Simulation summary

Q: What does r²SCAN give for tetragonal CsCo₂(PO₄)₂ (I4̄, No. 82)?
A: The volume of the conventional unit cell is 991.1 Å³ and the number of atoms in the cell is 52.

Task: estimate the r²SCAN+SOC result for rhombohedral CuGeAsTe (R3m, No. 160).
Answer: cell volume V (hexagonal axes) 294.9 Å³, number of atoms in the cell 12 and volume per atom 24.57 Å³

Q: What does r²SCAN give for monoclinic ScHf₇TiN₁₁ (Cm, No. 8)?
A: The conventional cell volume (40 atoms) is 468.0 Å³ and the volume per atom is 11.70 Å³.

Task: estimate the r²SCAN+D3(BJ) result for BaAlAgGe2 (I-4m2).
Answer: volume of the unit cell 222.2 Å³ and number of atoms in the cell 10

Task: estimate the AM05 result for fcc Pt.
Answer: volume of the conventional unit cell 59.70 Å³ and number of atoms in the cell 4

Task: estimate the GGA-PBE result for hexagonal Sr₃AlN₃ (P6₃/m, No. 176).
Answer: conventional cell volume (Z = 2) 273.1 Å³

Task: estimate the SevenNet-l3i5 (machine-learned potential) result for HfSn2GeO8 (Immm).
Answer: unit cell volume 287.4 Å³, number of atoms in the cell 24 and volume per atom 11.97 Å³

Task: estimate the r²SCAN result for trigonal La₃LuSc₂O₉ (P3m1, No. 156).
Answer: cell volume 210.6 Å³, number of atoms in the cell 15 and volume per atom 14.04 Å³

Task: estimate the GGA-PBEsol result for La3ScLu4S12 (Pm).
Answer: volume of the unit cell (20 atoms) 454.4 Å³

Task: estimate the GGA-PBEsol result for CuHg3Al8 (Pm-3m).
Answer: cell volume 225.8 Å³ and number of atoms in the cell 12

Task: estimate the r²SCAN result for cubic CsSn (P4̄3n, No. 218).
Answer: volume of the conventional unit cell 3169 Å³ and number of formula units Z 32

Q: What does GGA-PBEsol give for tetragonal Rb₄KI₅ (I4/mmm, No. 139)?
A: The unit cell volume is 949.6 Å³ and the number of formula units Z is 2.